Computed values

- Cd4TeSe3 (P-43m): DFT-PBEsol unit cell volume 237.6 Å³, number of atoms in the cell 8, volume per atom 29.70 Å³
- Ca2Ni3CuSiGe (P3m1): DFT-HSE06 cell volume 139.7 Å³, number of atoms in the cell 8
- beta-gallium oxide: MACE-MPA-0 (machine-learned potential) cell volume V 218.6 Å³, number of formula units Z 4
- Cu2Fe2WS5 (P-1): r²SCAN+rVV10 volume of the unit cell (Z = 8) 1389 Å³
- Pb3Zn3Se5Te (P3m1): SevenNet-l3i5 (machine-learned potential) unit cell volume 383.4 Å³, number of atoms in the cell 12
- SrGa (P-1): DFT-r2SCAN unit cell volume (Z = 4) 235.3 Å³
- Sr2ZnGeS5 (C2/c): DFT-r2SCAN volume of the conventional unit cell (Z = 8) 1765 Å³
- AgAlTeS (Cc): DFT-HSE06 volume of the unit cell (16 atoms) 412.0 Å³, volume per atom 25.75 Å³
- Sc2AlB3N6 (P-6): PBE+D3(BJ) unit-cell volume 143.4 Å³, number of atoms in the cell 12
- ZnMoN2 (P6_3mc): DFT-r2SCAN cell volume V 83.60 Å³, number of formula units Z 2, volume per atom 10.45 Å³
- half-Heusler YNiBi (F-43m): r²SCAN+rVV10 volume of the unit cell 264.8 Å³, number of atoms in the cell 12
- BaInTe2F (P4/mmm): DFT-r2SCAN cell volume 150.7 Å³, number of formula units Z 1, volume per atom 30.14 Å³